L12 ScPt3 | PBE | unit cell volume (4 atoms) 64.28 Å³ | volume per atom 16.07 Å³
Ta2Nb3Pd in Cmmm | r2SCAN | unit cell volume 209.3 Å³ | number of atoms in the cell 12
RuS6 in P21/c | optB86b-vdW | unit cell volume (Z = 2) 292.9 Å³
ScIrS3 in P-1 | r2SCAN+rVV10 | unit cell volume 574.2 Å³ | number of formula units Z 6
Au2AgSn2 in P-3m1 | PBEsol | unit cell volume (5 atoms) 109.3 Å³
Zr4PdAg in I422 | PET-OMAD-S (machine-learned potential) | unit cell volume 240.5 Å³ | number of atoms in the cell 12 | volume per atom 20.04 Å³
Os2Ga5Si in Pc | r2SCAN | unit cell volume (16 atoms) 278.7 Å³ | volume per atom 17.42 Å³
Mg4SnSiO8 in F-43m | PBEsol | unit cell volume 583.3 Å³ | number of atoms in the cell 56
zinc-blende AlP in F-43m | WC | unit cell volume (Z = 4) 166.0 Å³ | volume per atom 20.75 Å³
CaTiO3 (calcium titanate) in R3m | AM05 | unit cell volume (hexagonal axes, 15 atoms) 172.2 Å³
Co3AgC in Pm-3m | MACE-MPA-0 (machine-learned potential) | unit cell volume (Z = 1) 54.86 Å³
fluorite-type strontium chloride | PET-MAD-S 1.6 (machine-learned potential) | unit cell volume (12 atoms) 341.3 Å³
Se (selenium) in Pm-3m | PBEsol | unit cell volume 21.67 Å³ | number of atoms in the cell 1
Rb2CaSnO4 in I-4 | r2SCAN+rVV10 | unit cell volume (Z = 2) 317.9 Å³
Au2HgP2 in Cmcm | r2SCAN | unit cell volume 420.4 Å³ | number of atoms in the cell 20
Ga5N3As2 in R3m | r2SCAN | unit cell volume (hexagonal axes, Z = 3) 463.9 Å³
LiSc6RhBr12 in R-3 | r2SCAN | unit cell volume (hexagonal axes) 1622 Å³ | number of atoms in the cell 60 | volume per atom 27.03 Å³
MgZnCdSe3 in P1 | SOGGA | unit cell volume 303.2 Å³ | number of atoms in the cell 12
Sr3Fe2O5Br2 in I4/mmm | r2SCAN | unit cell volume 409.0 Å³ | number of formula units Z 2
CrRh2 in P63/mmc | r2SCAN+rVV10 | unit cell volume (6 atoms) 77.37 Å³
LaAlSeS in Pm | PBEsol | unit cell volume (4 atoms) 91.42 Å³
GaAl2P3 in P3m1 | PET-OMat-S (machine-learned potential) | unit cell volume (12 atoms) 250.5 Å³
AmCmZr2O7 in Imma | r2SCAN | unit cell volume 607.2 Å³ | number of atoms in the cell 44 | volume per atom 13.80 Å³
MgAl2TiO6 in P4/mmm | PBEsol | unit cell volume (Z = 1) 93.06 Å³